Q: What does DFT (r2SCAN) give for Pd4Pt3In in C2/m?
A: The elastic constant (C44) is 68.1 GPa, the elastic constant (C55) is 51.6 GPa, the elastic constant (C66) is 83.7 GPa, the elastic constant (C15) is -21.7 GPa, the elastic constant (C25) is 1.8 GPa and the elastic constant (C35) is 21.4 GPa.

Task: estimate the DFT (r2SCAN) result for 193Ir Mössbauer spectroscopy of La₃Rh₂Ir in C2/m.
Answer: mean isomer shift against Ir metal 2.59 mm/s

Q: What does r²SCAN, with a core hole give for D019 Co₃Pt in P6₃/mmc?
A: The mean Pt 4f7/2 binding energy with a core hole is 71.73 eV and the range of the Pt 4f7/2 binding energies over the sites is 0.00 eV.

Q: What does DFT (r2SCAN) give for MgGa2TeS6 in C2/c?
A: The bulk modulus is 51 GPa.

Q: What does r²SCAN+rVV10 give for LiCuIn₂Te₄ in I4̄?
A: The field gradient's asymmetry (Te) is 0.53.

Task: estimate the r²SCAN+rVV10 result for Ba₂CeThS₆ in P2₁/c.
Answer: formation energy -2.31 eV/atom

Q: What does DFT (r2SCAN) give for Zr₈CoNi₂ in I4/mmm?
A: The magnetic moment is 0.00 μB/atom.

Q: What does DFT (r2SCAN) give for Mg₂Pd₄GaSn in R3̄m?
A: The nearest neighbours (Pd–Ga) is 2.61 Å, the nearest neighbours (Mg–Pd) is 2.66 Å and the nearest neighbours (Pd–Sn) is 2.78 Å.

Q: What does DFT (r2SCAN) give for Cd₂Be₄S₅Se in R3m?
A: The lowest optical phonon at the zone centre (negative if imaginary) is 34.73 cm⁻¹.

Q: What does DFT (r2SCAN) give for Ca₂RhSi₂ in C2/m?
A: The field gradient Vzz (Rh) is -5.16 ×10²¹ V/m² and the field gradient's asymmetry (Rh) is 0.46.

Q: What does r²SCAN with HSE06 band edges give for a nitrogen-on-oxygen substitution in GaAlO₃ in Pna2₁ (Wyck. 4a, frac. coords. 0.02 0.68 0.06, most defect-favoring growth limit)?
A: The formation energy with Fermi level at valence band top (charge +1) is 1.63 eV, the formation energy with Fermi level at valence band top (charge 0) is 2.98 eV and the formation energy with Fermi level at valence band top (charge -1) is 5.06 eV.

Q: What does DFT-PBEsol give for ferroelectric LiTaO3 in R3c?
A: The lowest optical phonon at the zone centre (negative if imaginary) is 138.5 cm⁻¹, the mean lattice thermal conductivity at 300 K is 5.901 W/(m K), the lattice thermal conductivity across the c axis at 300 K is 5.198 W/(m K), the lattice thermal conductivity along the c axis at 300 K is 7.307 W/(m K) and the mean lattice thermal conductivity at 300 K with a single isotope of each element is 5.911 W/(m K).
In the lab, LiTaO3 (R3c) shows a thermal conductivity of 4.4 W/(m K) (trigonal) and a thermal conductivity of 4.2 W/(m K) (single crystal).